Within r2SCAN, tetragonal CdHgZn2S4 (I-4, tetragonal) (at the lattice parameters of CdHgZn2Se4) is found to have a softest optical mode frequency at q = 0 (negative if unstable) of 40.11 1/cm.